* TiAlSb2 (P-4m2): PBE volume of the unit cell 124.5 Å³, number of atoms in the cell 4
* ordered Mg₀.₇₅Hg₀.₂₅Se (P4̄3m, #215): PBEsol+D3(BJ) volume of the unit cell 213.1 Å³, number of atoms in the cell 8